Simulation summary

BaSmNi2O5 [P4/mmm]; PBE+U; volume of the conventional unit cell (9 atoms): 118.5 Å³
Sc6InN7 [Immm]; PET-MAD-S 1.6 (machine-learned potential); volume of the conventional unit cell (28 atoms): 320.9 Å³
In6PSb5 [C222]; PET-MAD-S 1.6+D3(BJ) (machine-learned potential); volume of the conventional unit cell (Z = 2): 784.9 Å³
Ca2MgPd3 [R-3m]; DFT (r2SCAN); volume of the conventional unit cell (hexagonal axes): 353.3 Å³; number of formula units Z: 3; volume per atom: 19.63 Å³
Zn8TlAl7As8S8 [R3m]; r2SCANh; volume of the conventional unit cell (hexagonal axes): 2079 Å³; number of atoms in the cell: 96
RbSrSnSe3 [Cmcm]; r2SCAN+rVV10; volume of the conventional unit cell: 818.6 Å³; number of atoms in the cell: 24; volume per atom: 34.11 Å³
cubic perovskite SrGeO3; DFT (r2SCAN); volume of the conventional unit cell (5 atoms): 55.20 Å³; volume per atom: 11.04 Å³
MgYAgAu [I4/mmm]; HSE12s; volume of the conventional unit cell (16 atoms): 337.0 Å³
Zr2Sb [P4/nmm]; DFT (PBEsol); volume of the conventional unit cell: 131.5 Å³; number of formula units Z: 2
GaSbBN3 [P3m1]; DFT (PBE); volume of the conventional unit cell (12 atoms): 134.6 Å³
Ti2Tl2C [P-3m1]; r2SCAN+rVV10; volume of the conventional unit cell (Z = 1): 85.75 Å³
Pt2ZnGe [P21/m]; DFT (PBEsol); volume of the conventional unit cell (Z = 2): 129.0 Å³
TaTiV2N4 [Pmm2]; DFT (r2SCAN); volume of the conventional unit cell: 75.40 Å³; number of atoms in the cell: 8; volume per atom: 9.425 Å³
Sr2RuHfO6 [I4/m]; DFT (PBE); volume of the conventional unit cell (20 atoms): 263.8 Å³
Cr3MnAl2 [P4mm]; MACE-MPA-0 (machine-learned potential); volume of the conventional unit cell: 75.23 Å³; number of formula units Z: 1; volume per atom: 12.54 Å³
Mg3Sn [Cmmm]; PET-OMat-S (machine-learned potential); volume of the conventional unit cell (Z = 2): 185.0 Å³; volume per atom: 23.12 Å³
fcc Cd; RPBE; volume of the conventional unit cell: 91.31 Å³; number of atoms in the cell: 4
Pt6Cu5As [Immm]; DFT (r2SCAN); volume of the conventional unit cell (Z = 2): 330.2 Å³
HfTiV2Se8 [C2/m]; r2SCAN+D3(BJ); volume of the conventional unit cell: 525.9 Å³; number of formula units Z: 2
InGeSe [R-3m]; optB86b-vdW; volume of the conventional unit cell (hexagonal axes): 499.3 Å³; number of formula units Z: 6
ScSi [P21/m]; DFT (r2SCAN); volume of the conventional unit cell (Z = 2): 72.55 Å³
Be2BiI [P3m1]; DFT-LDA; volume of the conventional unit cell (Z = 1): 97.48 Å³
CaPbCdO2ICl [Cm]; r2SCAN+rVV10; volume of the conventional unit cell: 318.0 Å³; number of formula units Z: 2
CaZr5N6 [C2/m]; DFT (r2SCAN); volume of the conventional unit cell: 295.5 Å³; number of formula units Z: 2